Compound  Space group  Functional  Empirical-model Hv [GPa]  Aggregate compressional wave velocity V<sub>P</sub> [km/s]  v<sub>t</sub> (polycrystal) [km/s]  Debye temperature from elastic constants [K]  measured
InN  No. 216  PBE  7.853  5.357  2.799  369.1  InN (P63mc): Debye temperature = 660 K (298 K); InN (wurtzite, P63mc): Knoop hardness = 1140 kgf/mm²
zinc blende BP  -  PET-OMAD-S (machine-learned potential)  20.18  10.60  6.666  966.9  Knoop hardness = 3200 kgf/mm² (cubic, 298 K), Debye temperature = 985 K